Zn2SnTe4 [No. 111] by DFT-HSE06 → computed least direct gap 0.36 eV, computed band gap with spin-orbit coupling 0.17 eV, computed least direct gap with spin-orbit coupling 0.17 eV
SrScPO [No. 26] by DFT-HSE06 → computed least direct gap 2.27 eV, computed band gap with spin-orbit coupling 2.21 eV
Y2W2O7 [No. 12] by DFT-HSE06 → computed least direct gap 1.16 eV
Zn3AsAt3 [Pm] by DFT-HSE06 → computed least direct gap 1.86 eV, computed band gap with spin-orbit coupling 1.14 eV, computed least direct gap with spin-orbit coupling 1.14 eV
rhombohedral perovskite CsGeCl3, on the r2SCAN+rVV10 structure by LC-ωPBE → computed least direct gap 6.98 eV
C8H24Ge2InP [No. 2] by DFT-HSE06 → computed least direct gap 4.87 eV, computed band gap with spin-orbit coupling 4.84 eV
C22H16N2O14 [No. 2] by r2SCAN+rVV10 → computed least direct gap 3.01 eV
NaCa3SbO6 [No. 167] by DFT-HSE06 → computed least direct gap 5.39 eV, computed band gap with spin-orbit coupling 5.15 eV, computed least direct gap with spin-orbit coupling 5.38 eV
FeCr2SeS3 [No. 44] by DFT-HSE06 → computed least direct gap 1.82 eV
defect chalcopyrite CdGa2S4 [No. 82] by BEEF-vdW → computed least direct gap 2.14 eV [observed: smallest direct gap = 3.25 eV (thiogallate, 300 K, forbidden transition, optical)]
Na4P2S6 [No. 12] by DFT-HSE06 → computed least direct gap 4.23 eV, density 2.07 g/cm³, energy above competing phases -48 meV/atom
C6H4N2O5 [No. 19] by DFT-HSE06 → computed least direct gap 3.13 eV, computed band gap with spin-orbit coupling 3.13 eV